| Formula | Symmetry | Theory | Result |
|---|---|---|---|
| TlBiS2 (thallium bismuth disulfide) | R-3m, No. 166 | hybrid DFT (HSE06) | unit-cell volume (hexagonal axes, 12 atoms) 328.0 Å³ |
| α-titanium nitride bromide | Pmmn, No. 59 | r2SCAN+rVV10 | unit-cell volume (Z = 2) 109.5 Å³; volume per atom 18.25 Å³ |
| IIrSe | P42/mmc, No. 131 | r2SCAN+D4 | unit-cell volume (Z = 4) 311.0 Å³ |
| GaNi7P2 | I4/mmm, No. 139 | MACE-MPA-0 (machine-learned potential) | unit-cell volume 236.2 Å³; number of atoms in the cell 20; volume per atom 11.81 Å³ |
| Ga15Ir24La8Zn | Cmm2, No. 35 | DFT (r2SCAN) | unit-cell volume 1693 Å³; number of formula units Z 2 |
| Cd3SeTe2 | P3m1, No. 156 | bond-order (force field) | unit-cell volume 190.5 Å³; number of atoms in the cell 6 |
| SeSn3Te2 | Cmc21, No. 36 | r2SCAN+rVV10 | unit-cell volume (24 atoms) 737.0 Å³; volume per atom 30.71 Å³ |
| N8Si3Zr3 | R-3m, No. 166 | DFT-PBE | unit-cell volume (hexagonal axes) 469.8 Å³; number of atoms in the cell 42 |